At the PBEsol+DMFT level, the (11-20) face of Co2NiCu (space group No. 160) (d_slab = 3.7 Å) shows an electronic heat capacity coefficient γ of 144.20 mJ/(mol K²).
At the PBEsol+DMFT level, FeSn4 (space group No. 124) ((001) plane strained biaxially by +1.5%) (remark: doubtful: the k-mesh, or the interpolation on it, may be too coarse) shows an electronic heat capacity coefficient γ of 8.115 mJ/(mol K²).
According to PBEsol+DMFT, Mg4TiAg (space group P4/mmm) (on the lattice of Mg4ScAg) has an electronic heat capacity coefficient γ of 17.226 mJ/(mol K²).
At the PBEsol+DMFT level, NbRuCoAl9 (space group No. 146) shows an electronic heat capacity coefficient γ of 52.62 mJ/(mol K²).